formula & symmetry & functional & bulk modulus B [GPa] \\
\hline
ordered Hf₀.₇₅Ti₀.₂₅N & No. 123 & PET-OMAD-S (machine-learned potential) & 248 \\
protactinium copper germanide PaCu₂Ge₂ & No. 12 & r2SCAN & 122 \\